Crystal & Space group & System & Method & Remark & net magnetization [μB per atom] \\
\hline
MoReTe$_4$ & P$\bar{6}$m2, no. 187 & - & rev-vdW-DF2 & - & 0.1 \\
VFe4Ga3 & Fmmm & - & r²SCAN & - & 0.0 \\
L12 TaRh3 & Pm-3m & - & PBE0 & - & 0.0 \\
Co$_2$Fe(101) surface & I4/mcm, no. 140 & 5.1 Å thick & GGA-PBEsol & - & 2.0 \\
lithium chromate(V) & Pmn2$_1$, no. 31 & - & r2SCAN+U & - & 0.1 \\
Na$_3$Be$_2$ZnP$_3$ & P$\bar{6}$2m, no. 189 & - & r²SCAN & - & 0.0 \\
fluorite-type CoSi2 & Fm-3m & - & GGA-PBEsol & - & 0.0 \\
Mn$_3$HgS$_2$Te$_2$ & P3m1, no. 156 & - & LAK & not the ground state & 1.9 \\
Ni$_2$Te$_2$BrCl & Pmm2, no. 25 & - & r2SCAN+rVV10 & - & 0.0 \\
SrMn$_2$H$_6$ & P6/mmm, no. 191 & - & r²SCAN & - & 0.8 \\
CoIr$_2$Ga$_3$ & P4/mmm, no. 123 & - & r²SCAN & - & 0.0 \\
SrSnNbN$_3$ & P$\bar{3}$m1, no. 164 & - & r²SCAN & the magnetic order is undecided & 0.0 \\